Compound & Symmetry & Theory & Remark & Result \\
\hline
Mn$_3$Sb$_2$ & R$\bar{3}$m, no. 166 & r²SCAN & doubtful & cell volume V (hexagonal axes, 30 atoms) 590.0 Å³; volume per atom 19.67 Å³ \\
Hf$_3$PN$_6$ & Cmc2$_1$, no. 36 & r²SCAN & - & cell volume V 452.4 Å³; number of atoms in the cell 40 \\
Cs$_2$Pb$_2$Br$_3$Cl$_3$ & R$\bar{3}$m, no. 166 & GGA-PBEsol & - & cell volume V (hexagonal axes) 1133 Å³; number of formula units Z 3 \\
hexagonal CoNiP & P-62m & GGA-PBE & - & cell volume V (Z = 3) 97.43 Å³; volume per atom 10.83 Å³ \\
ScUO4 & I41/amd & r²SCAN & - & cell volume V 279.6 Å³; number of atoms in the cell 24; volume per atom 11.65 Å³ \\
YPd2Sb & I4/mmm & r²SCAN & - & cell volume V 155.5 Å³; number of atoms in the cell 8 \\
BaCo2Ge2 & I4/mmm & r²SCAN & - & cell volume V (10 atoms) 202.1 Å³; volume per atom 20.21 Å³ \\
TaNbNi$_4$Al$_6$ & I4/mmm, no. 139 & GGA-PBEsol & - & cell volume V 317.4 Å³; number of atoms in the cell 24 \\
Y$_2$SeS & R3m, no. 160 & GGA-PBEsol & - & cell volume V (hexagonal axes) 262.2 Å³; number of formula units Z 3; volume per atom 21.85 Å³ \\
MgZn2S2Te & P3m1 & GGA-PBE & - & cell volume V 145.3 Å³; number of atoms in the cell 6; volume per atom 24.22 Å³ \\
ordered MgTe$_{0.5}$Se$_{0.5}$ & P4/mmm, no. 123 & GGA-PBEsol & - & cell volume V (4 atoms) 92.50 Å³; volume per atom 23.12 Å³ \\
RbNa2AsO4 & I222 & r²SCAN & - & cell volume V 249.9 Å³; number of atoms in the cell 16 \\